Computed values

crystal; space group; functional; remark; heat of formation [eV atom⁻¹]; observed
Zn5TeSe4; P3m1; r2SCAN+rVV10; -; -0.74; -
CaAlTaO5; #15; DFT-PBEsol; -; -3.09; -
SnGeSi4; #119; PET-OMat-S (machine-learned potential); -; 0.09; -
silicon nitride; #174; DFT-r2SCAN; -; -1.24; Si3N4 (β, P63): formation enthalpy = -1.226 eV/atom
IrTi4Al5; #123; DFT-HSE06; -; -0.58; -
Ba2Mg6Ge3; #189; DFT-r2SCAN; -; -0.41; -
Cu8In; #139; DFT (LDA); doubtful: it includes the strain energy of another functional's geometry; 0.02; -
CsRb3Pt2H4; Amm2; DFT-PBEsol; -; -0.27; -
Sr2CaSnSe4; P2/m; rSCAN; doubtful: it includes the strain energy of another functional's geometry; -1.82; -
sudburyite (PdSb); P63/mmc; DFT-PBEsol; -; -0.46; -
Au2RuO6; #2; r2SCAN+rVV10; -; -0.43; -
Rb2CeMnO4; #10; r2SCAN+U; -; -2.40; -
AuSbTe; C2/m; SCAN; doubtful: it includes the strain energy of another functional's geometry; -0.11; -
Sc6PdIn3; #11; DFT-r2SCAN; -; -0.51; -
CuMoF5; #15; DFT-HSE06; -; -2.22; -
Ag2AuIn; #123; DFT (LDA); -; -0.12; -
Rb2MgPd2O6; #12; DFT-r2SCAN; -; -1.35; -
TiCu4ZnAl2; #123; DFT-r2SCAN; -; -0.23; -
FeMn2PtNi4; #47; PET-OMat-S (machine-learned potential); not the ground state; -0.13; -
CaB6O4N4; Pbcn; DFT-HSE06; -; -2.00; -
Ti5TaC4; #12; DFT-r2SCAN; -; -0.82; -
La3NbS5; C2/m; r2SCAN+rVV10; -; -2.20; -
Sc4Ga3Si5; #8; vdW-DF3-opt2; -; -0.49; -
CdBrCl; #160; r2SCAN+rVV10; -; -1.23; -
Ba6MgAl; #139; DFT-r2SCAN; -; -0.06; -
RuCu4Ni; #38; SevenNet-l3i5 (machine-learned potential); -; 0.13; -
KRuO3; #11; DFT-HSE06; doubtful: it includes the strain energy of another functional's geometry; -1.16; -
Ni5PdSe8; #216; DFT-r2SCAN; -; -0.35; -
MnScWO6; #102; r2SCAN+U; -; -2.63; -
NiPdPtGe; #69; DFT-r2SCAN; -; -0.33; -
Y4NS3; #65; DFT-PBEsol; -; -2.05; -
Ta2ReS4Se2; #156; HSE06+D3(BJ); doubtful: it includes the strain energy of another functional's geometry; -0.87; -